First-principles data

Au (110)/1L ZrNCl contact
functional: r2SCAN+rVV10 with HSE06 band edges
remark: this method failed a lab check: a barrier's change between two contacts, against spectra
barrier height Φ_Bn: 0.219 eV
barrier height Φ_Bp: 2.663 eV

Sc3V2Si3 (space group P63/mcm), compare: elements
functional: PBEsol
PBEsol band gap: 0.00 eV